DFT results

We ran DFT-HSE06 on LiS2Sm (R-3m, rhombohedral) (remark: other calculations of this phase find no net moment) and found that its total spin moment is 5.0 μB/formula unit.
We ran DFT-r2SCAN on MoN4Sc3 (P2/c, monoclinic) and found that its total spin moment is 0.00 μB/formula unit.